Simulation summary

Q: What does r²SCAN give for La2ScPd4Si3 [P-4m2]?
A: The imaginary part of the dielectric constant due to interband transitions at 0.5 eV is 54, the imaginary part of the dielectric constant due to interband transitions at 0.75 eV is 49, the imaginary part of the dielectric constant due to interband transitions at 1 eV is 25, the imaginary part of the dielectric constant due to interband transitions at 1.25 eV is 21, the imaginary part of the dielectric constant due to interband transitions at 1.5 eV is 21 and the imaginary part of the dielectric constant due to interband transitions at 2 eV is 12.

Task: estimate the r²SCAN result for GaAl8 [I4/mmm].
Answer: imaginary part of the dielectric constant due to interband transitions at 3 eV 7.1 and imaginary part of the dielectric constant due to interband transitions at 5 eV 1.3